Computed values

With r2SCAN, we obtain for TaMo₇ (P4/mmm, tetragonal) a shear modulus of 121 GPa, a Young's modulus of 316 GPa, a Poisson ratio of 0.30, a density of 11.1 g/cm³, a hydrostatic bulk modulus of 265 GPa and a universal anisotropy index of 0.26.
Calculations on YMnGa₆ (P4/mmm, tetragonal) with r2SCAN yield a shear modulus of 47.5 GPa, a Young's modulus of 119 GPa, a Poisson ratio of 0.25, a density of 6.46 g/cm³, a hydrostatic bulk modulus of 80.0 GPa and a universal anisotropy index of 0.02.
Calculations on Sr₂Cu₂Zn₃ (C2/m, monoclinic) with r2SCAN yield a shear modulus of 23.9 GPa, a Young's modulus of 62.2 GPa, a Poisson ratio of 0.30, a density of 5.63 g/cm³, a hydrostatic bulk modulus of 51.7 GPa and a universal anisotropy index of 1.2.
Calculations on Ti₄Fe₂Pd₃Sn₄ (P4₂/nmc, tetragonal) with r2SCAN yield a shear modulus of 55 GPa and a Young's modulus of 144 GPa.
Calculations on Sr₈Hf₃Ge₅O₂₄ (I4₁/a, tetragonal) with r2SCAN yield a shear modulus of 50 GPa and a Young's modulus of 131 GPa.
With r2SCAN, we obtain for HfTaGe (P4/nmm, tetragonal) a shear modulus of 69.2 GPa, a Young's modulus of 182 GPa, a Poisson ratio of 0.32, a density of 13.1 g/cm³, a hydrostatic bulk modulus of 168 GPa and a universal anisotropy index of 6.7.
Calculations on ErMg₃Ni₈ (R3m, rhombohedral) with r2SCAN yield a shear modulus of 64 GPa and a Young's modulus of 167 GPa.
Calculations on Tb₆FeBi₂ (P6̄2m, hexagonal) with r2SCAN+rVV10 yield a shear modulus of 31.0 GPa, a Young's modulus of 79.3 GPa, a Poisson ratio of 0.28, a density of 9.45 g/cm³, a hydrostatic bulk modulus of 59.2 GPa and a universal anisotropy index of 0.54.
With r2SCAN, we obtain for CaTaIr₂Al (I4̄m2, tetragonal) a shear modulus of 39.0 GPa, a Young's modulus of 108 GPa, a Poisson ratio of 0.38, a density of 10.9 g/cm³, a hydrostatic bulk modulus of 147 GPa and a universal anisotropy index of 0.52.
With r2SCAN, we obtain for Rh₂Ge₃ (C2/m, monoclinic) a shear modulus of 62.5 GPa, a Young's modulus of 163 GPa, a Poisson ratio of 0.31, a density of 8.70 g/cm³, a hydrostatic bulk modulus of 134 GPa and a universal anisotropy index of 1.8.
With r2SCAN+rVV10, we obtain for MgAl₂Te₂Se₂ (P1, triclinic) a shear modulus of 18.6 GPa, a Young's modulus of 47.5 GPa, a Poisson ratio of 0.27, a density of 4.07 g/cm³, a hydrostatic bulk modulus of 34.6 GPa and a universal anisotropy index of 1.5.
Calculations on Pd5Au2Sn (I4/mmm) with r2SCAN yield a shear modulus of 48.4 GPa, a Young's modulus of 132 GPa, a Poisson ratio of 0.37, a density of 13.5 g/cm³, a hydrostatic bulk modulus of 168 GPa and a universal anisotropy index of 1.6.